| Compound | Symmetry | System | Method | Remark | Result |
|---|---|---|---|---|---|
| Ag7Hf2 | I4/mmm | - | DFT-r2SCAN | - | net magnetization 0.0 μ_B/atom |
| antifluorite Rb2S | Fm-3m | +2.25% uniaxial strain along [001], other dimensions held | PW91 | - | electron effective mass m* 0.35 m_0 |
| BaPPt | P213 | (210) slab | r²SCAN+rVV10 | - | WF 2.9 eV |
| AlN5Ti4 | R3m | - | DFT-r2SCAN | - | volume 10 Å³ per atom |
| Er3Ni3Sb4 | I-43d | - | DFT-PBE | - | E_form -0.8 eV atom⁻¹ |
| As2OSr4 | I4/mmm | - | r²SCAN+rVV10 | - | total (electronic + ionic) dielectric constant 31 |
| MoO7Se2 | P1 | - | r²SCAN+rVV10 | - | frequency of the lowest-lying optical mode 86 cm⁻¹; ω_max(Γ) with LO–TO splitting 1015 cm⁻¹; total hyperbolic bandwidth 576 cm⁻¹; frequency of the softest polar mode 86 cm⁻¹ |
| B2Co2La | I4/mmm | [001] axis strained by +3%, remaining dimensions unchanged | CHGNet 0.3.0 (machine-learned potential) | without LO-TO splitting | ω_max(Γ) 570 cm⁻¹ |
| Li2NiP2 | Immm | - | DFT-r2SCAN | - | volume 14 Å³ per atom |
| La2N | R-3m | - | DFT-PBEsol | - | mass per unit volume 6.38 g/cm^3; electronic density of states at the Fermi level N(EF) 1.05 per eV per atom |
| ordered K2Se0.5S0.5 | P4/mmm | - | DFT-r2SCAN | - | net magnetization 0.0 μ_B/atom |
| Ga4NiZn | C2/m | (001) biaxial strain, ε = -1.5% | MACE-MPA-0 (machine-learned potential) | - | volume 17 Å³ per atom |
| CuNiO(SO4) | C2/c | - | DFT-r2SCAN | - | mass per unit volume 4.49 g/cm^3; formation energy ΔEcp relative to the most competing phases 71 meV/atom; cohesive energy (E_coh) 4.39 eV atom⁻¹ |
| CoH | Fm-3m | - | DFT-r2SCAN | - | mass per unit volume 7.42 g/cm^3; cohesive energy (E_coh) 3.45 eV atom⁻¹ |
| Co2ScZn | Fm-3m | - | DFT-r2SCAN | - | largest local moment 1.08 Bohr magnetons; saturation magnetisation μ_0M_s 0.00 T; magnitude of the spin polarisation of the Fermi-level density of states 0.0 %; energy by which FM order is favored over the best competing order -62 meV per magnetic atom |
| PtRhSi | Pnma | - | DFT-r2SCAN | - | mass per unit volume 13.00 g/cm^3; cohesive energy (E_coh) 6.00 eV atom⁻¹; electronic density of states at the Fermi level N(EF) 0.59 per eV per atom |